tetragonal TaGa in #123 by DFT-r2SCAN => unit cell volume (2 atoms) 32.58 Å³, volume per atom 16.29 Å³
tetragonal CaMg2CdSe4 in #139 by DFT-PBEsol => unit cell volume (Z = 2) 356.5 Å³